Formula; System; Method; Remark; Vertical transition level (-2 → -1) relative to the valence band maximum [eV]; -2 → -1 charge transition level below the conduction band bottom, atoms fixed in the relaxed structure of charge state -2 [eV]
a-LaHfO (atomic ratio La:Hf:O = 18.2:18.2:63.6); native O interstitial, site-to-site average; HSE06; "this method missed its lab check; a learned potential made the glass; only 3 of 6 sites gave a value"; 0.29; 5.10